{"compound": "CSi4", "space_group": "I41/amd", "method": "PBEsol", "K_0 [GPa]": 120}